Simulation summary

hexagonal LuIr2Al3 (P6/mmm) by LAK -> cell volume 101.3 Å³, number of atoms in the cell 6
InGaSe2 (Pm) by MACE-MPA-0+D3(BJ) (machine-learned potential) -> unit-cell volume 436.8 Å³, number of atoms in the cell 16
monoclinic CaMn2Al2O7 (C2/c) by PBE+U -> unit cell volume 664.3 Å³, number of formula units Z 4, volume per atom 13.84 Å³
monoclinic NiP2SiSe6 (C2) by rev-vdW-DF2 -> volume of the conventional unit cell 440.4 Å³, number of atoms in the cell 20
tetragonal Ba2InO4 (I4/mmm) by vdW-DF2 -> unit cell volume (14 atoms) 258.6 Å³, volume per atom 18.47 Å³
Ba4In6O13 (Iba2) by HSE06 -> cell volume (Z = 4) 1447 Å³
Y3AmV4O16 (C222) by r2SCAN -> cell volume V 649.9 Å³, number of atoms in the cell 48, volume per atom 13.54 Å³
monoclinic ZrTi5C6 (C2/m) by PBEsol -> unit cell volume 249.5 Å³, number of formula units Z 2
orthorhombic ScZnGaO4 (Imma) by r2SCAN+D3(BJ) -> unit cell volume (28 atoms) 307.9 Å³
hexagonal ZrPt2Ga (P6_3/mmc) by PBEsol -> cell volume 135.5 Å³, number of formula units Z 2
zincblende aluminum arsenide (F-43m) by GFN1-xTB (tight binding) -> cell volume V (Z = 4) 173.3 Å³
monoclinic IrCo2Ni8 (C2/m) by PBEsol -> conventional cell volume 236.9 Å³, number of formula units Z 2
Ba3NiN2O (P4/mmm) by PBEsol -> cell volume 144.4 Å³, number of atoms in the cell 7
tetragonal AgCuInGaSe4 (I-4) by HSE06 -> unit cell volume (16 atoms) 399.8 Å³
Cu4CrSe5 (P4/mmm) by r2SCAN+rVV10 -> unit cell volume (Z = 1) 179.3 Å³
cubic titanium orthosilicate (TiSiO4) (F-43m) by LAK (remark: doubtful: the cell's symmetry or starting geometry may have kept it from a lower structure) -> unit cell volume (Z = 4) 497.1 Å³
orthorhombic molybdenum disilicide (MoSi2) (Cmcm) by r2SCAN -> volume of the conventional unit cell (12 atoms) 162.9 Å³
Cd4ZnO5 (I4/mmm) by PBE -> unit cell volume (20 atoms) 261.5 Å³
fcc palladium by PBE -> unit cell volume (4 atoms) 61.29 Å³
Ba3V2O8 (C2/m) by r2SCAN -> cell volume (Z = 2) 413.4 Å³, volume per atom 15.90 Å³
tetragonal Li4CuCl5 (I4/m) by r2SCAN+rVV10 -> volume of the unit cell (Z = 2) 326.6 Å³
trigonal Ti3Si5C8 (P3m1) by PET-OMAD-S (machine-learned potential) -> unit-cell volume 181.0 Å³, number of formula units Z 1
half-Heusler ZrCoSb (F-43m) by PBE -> unit cell volume 226.6 Å³, number of atoms in the cell 12
tetragonal AuGaSiF6 (P-42_1m) by r2SCAN -> unit-cell volume (Z = 4) 579.2 Å³